Within r²SCAN+DMFT at 600 K with a fixed double counting, paramagnetic, with an assumed rate for phonons, Fe2CoAl (F-43m) is found to have an electrical resistivity at 600 K from dynamical mean-field theory of 205 μΩ cm and a thermopower at 600 K from DMFT of -16.2 μV/K.